Simulation summary

MVS predicts that a sheet of CrI3 (R-3) (2 layers) has a net magnetization of 0.75 μ_B/atom.

r²SCANh gives TlCu6Cd6Al5S18 (Cm) a net magnetization of 0.00 μ_B/atom.

r2SCAN predicts that Cr2RhPt9 (P4/mmm) has a net magnetization of 0.00 μ_B/atom.

r2SCAN gives CuMg2F6 (P42/mnm) a net magnetization of 0.00 μ_B/atom.